At the r2SCAN+rVV10 level, iron (100) (Im-3m) on a MgPd (100) (Pm-3m) substrate shows a work of separation of 3.37 J/m^2, a shortest interatomic distance across the interface of 2.52 angstrom and a ΔΦ (Fe relative to MgPd) of -0.72 eV. According to DFT-PBEsol, intermetallic Cu7Sn (space group Fm-3m, no. 225) has a min. optical phonon freq. at Γ (imag. as negative) of 82.60 cm⁻¹. According to DFT-r2SCAN, Ti6InGe (titanium indium germanide) (space group Amm2, no. 38) has a Ge 4s electron count per atom (filled states) of 1.4, a barycentre of the filled part of the Ge 4s band referenced to the Fermi energy of -9.09 eV, a Ge 4p electron count per atom (filled states) of 3.3 and a barycentre of the filled part of the Ge 4p band referenced to the Fermi energy of -3.08 eV. At the r2SCAN shifted to the HSE06 gap level, ScCuEuSe2S (space group Cmcm, no. 63) shows a long-wavelength limit of the optical refractive index n∞ of 2.93, an electronic contribution to the dielectric constant of 8.57, an index of refraction n for 589 nm light of 2.89, a birefringence Δn at long wavelengths of 0.186, a Δn at 589 nm of 0.255 and a direct-transition absorption onset at α = 1 × 10⁴ cm⁻¹ of 1.35 eV. According to DFT (LDA), NbTeSe4 (space group C2/c, no. 15) (remark: doubtful: it includes the strain energy of another functional's geometry) has a heat of formation of -0.3 eV atom⁻¹. At the DFT-r2SCAN level, intermetallic La8RhZn2 (space group C2/m, no. 12) shows a free-carrier plasma frequency of 2.28 eV, a root-mean-square Fermi velocity of 2.70 ×10⁵ m/s, an electrical resistivity times electron MFP of 27.7 ×10⁻¹⁶ Ω m², an ωp,min of 1.94 eV, a largest intraband plasma frequency of 2.59 eV and a resistivity–mean free path product along the best axis of 21.5 ×10⁻¹⁶ Ω m². At the r2SCAN+SOC level, Heusler LiAg2In (space group Fm-3m) (remark: The undoped crystal's own electrons and holes change the coefficient by 10 μV/K or more up to 10²¹ per cm³ at 300 K, up to 10²¹ at 600 K and up to 10²¹ at 900 K, and the second set's often at heavier doping and lower temperature too. Those values hang on the overlap, and on giving electrons and holes the same relaxation time. r2SCAN can close a real gap) shows a Seebeck coefficient S of the undoped material at 300 K of 0 μV K⁻¹, a Seebeck coefficient S of the undoped material at 600 K of 0 μV K⁻¹ and a Seebeck coefficient S of the undoped material at 900 K of 1 μV K⁻¹. At the DFT-r2SCAN level, La2Rh5GaB2 (lanthanum rhodium gallium boride) (space group P4/mbm, no. 127) shows a Fermi-level density of states of 0.35 per eV per atom.